EuB2 (space group I4/mmm)
functional: DFT-r2SCAN
remark: not the ground state
magnetic moment per formula unit: 6.75 μB

ReNbSe2Te2 (space group P3m1)
functional: optB88-vdW+SOC
magnetic moment: 0.00 μB/formula unit

PtSrP (space group P-6m2)
functional: DFT-r2SCAN
magnetic moment per formula unit: 0.00 μB

Nb4TaC5 (space group Immm)
functional: DFT-r2SCAN
M_tot per f.u.: 0.00 Bohr magnetons